DFT results

Formula	Space group	Case	Theory	Remark	Result
orthorhombic VCoMg₁₄O₁₆	Pmmm	-	r²SCAN+U	-	C44 143 GPa; C55 144 GPa; C66 142 GPa
TaPt2S3Se3	P3m1	neutral S vacancy (site 2 of 3), 36-atom cell, from the pure elements	HSE06+D3(BJ)	doubtful: it includes the strain energy of another functional's geometry	formation enthalpy 2.55 eV